DFT results

When PtCu3Au4 in C2/m is calculated with DFT-r2SCAN, the ΔHf is 0.01 eV per atom.
We ran DFT-r2SCAN on CaBi2ZrO6 in R3 and found that its band-gap shift per unit pressure is -9.9 meV/GPa, its calculated dE_g/d ln V is 0.63 eV, its calculated slope of the minimum direct gap vs. ln(V/V0) is 0.88 eV and its B is 62.9 GPa.
We ran DD-RSH-CAM on a neutral Se-on-Te antisite defect in Ca2SeTe in P4/mmm (simulation box of 32 atoms) and found that its calculated max. energy gap near EF is 3.120 eV and its calculated electronic gap between occupied and empty levels is 3.120 eV.
We ran DFT-HSE06 on K2Cu(SeO3)2 in C2/m and found that its largest sphere-integrated Cu moment magnitude is 0.76 μB.